First-principles data

crystal, space group, system, functional, effective mass of electrons [m_0]
silver tetracyanoborate (AgBC4N4), "P-43m, cubic", -, DFT-r2SCAN, 4.30
CdZn5S6, "R3, rhombohedral", -, DFT-PBEsol, 0.16
NaCuIn2Se4, "I-4, tetragonal", -, r²SCAN+rVV10, 0.12
Na4HgBr4, "I4/m, tetragonal", -, r²SCAN+rVV10, 0.85
CdMnSe2, "Cm, monoclinic", -0.8% equibiaxial strain in (001), DFT (LDA), 0.13
C2N4O4S3, "C2/c, monoclinic", "-3% biaxial strain parallel to (001), zero out-of-plane strain", rVV10, 2.48
K2AgZnCl5, "Cmc21, orthorhombic", -, r²SCAN+rVV10, 0.47
Tl2Mn3Cl8, "C2/m, monoclinic", -, r²SCAN+U+rVV10, 5.30